Simulation summary

formula; symmetry; method; result
tetragonal LaMg4Cu2; P4_2/mnm, No. 136; DFT-r2SCAN; "conventional cell volume (14 atoms) 295.0 Å³; volume per atom 21.07 Å³"
monoclinic C10H8O6Zn; C2/c, No. 15; r2SCAN+rVV10; volume of the unit cell (100 atoms) 1001 Å³
rhombohedral Ba3Y4O9; R32, No. 155; r2SCAN+rVV10; "unit cell volume (hexagonal axes) 810.2 Å³; number of atoms in the cell 48"
coesite (SiO2); -; non-SCC DFTB (tight binding); "volume of the unit cell 528.7 Å³; number of atoms in the cell 48"